Simulation summary

[DFT (r2SCAN)] HoRuSi in Pnma (remark: 4f moments left out): net magnetic moment = 0.00 μB/formula unit
[M06-SX] Zn₂CrSe₄ in P-42m (remark: another spin order may be lower): net magnetic moment = 2.00 μB per formula unit
[DFT-LDA] Nb10C7 in C2/m: net moment = 0.00 μB per formula unit
[DFT (r2SCAN)] Y₂MnAl₃ in R-3m: net magnetic moment = 3.55 μB per formula unit
[r²SCAN+rVV10] In5AsP4 in I-4: magnetic moment = 0.00 μB/formula unit
[DFT (PBEsol)] CsRh4Ge3 in P4/mmm: total spin moment = 0.00 μB/formula unit
[SOGGA] Ru₇Co₃ in P-6m2 (remark: doubtful; another spin order may be lower): magnetic moment per formula unit = 3.56 μB
[DFT (r2SCAN)] Mn₃Fe in Pm-3n: net moment = 0.00 μB/formula unit
[SCAN] Co₇Sn in Fm-3m (remark: another spin order may be lower): magnetic moment = 11.01 μB per formula unit
[DFT (PBE)] Rb₂AlCrO₄ in C2: net magnetic moment = 3.00 μB/formula unit
[DFT (r2SCAN)] Sc3SnB in Pm-3m: magnetic moment = 0.00 μB per formula unit
[PBE+U] LiV8O13 in P1 (remark: another spin order may be lower): net moment = 15.00 μB/formula unit
[r²SCAN+rVV10] BiCoS in P2₁3: net magnetic moment = 0.00 μB per formula unit
[r²SCAN+rVV10] Sr₂LaN₂ in P-3m1: total spin moment per formula unit = 0.00 μB
[DFT (r2SCAN)] Zr₂N in P4₂/mnm: magnetic moment = 0.00 μB/formula unit
[r²SCAN+rVV10] Sb₂F₃ in R3: net magnetic moment per formula unit = 0.00 μB
[r²SCAN+rVV10] UReO₆ in P2₁/c: net magnetic moment = 0.00 μB/formula unit
[DFT (r2SCAN)] Ti₃VC₂Sb₂ in P3m1: magnetic moment per formula unit = 0.00 μB
[r²SCAN+rVV10] cubic rubidium magnesium trichloride: magnetic moment per formula unit = 0.00 μB
[DFT (PBEsol)] Fe₂Rh₃Pt₂Ni in Amm2 (remark: another spin order may be lower): magnetic moment = 5.94 μB/formula unit
[vdW-DF3-opt2] GaGeSe in R-3m: net magnetic moment = 0.00 μB per formula unit
[DFT (r2SCAN)] Ti3NbGe2 in I4mm: total magnetic moment per formula unit = 0.00 μB
[HSE06+D3] C12H12Br2Cl2CuN2 in P-1: total magnetic moment per formula unit = 1.00 μB
[r²SCAN+rVV10] BePbP₂ in I-42d: net moment = 0.00 μB/formula unit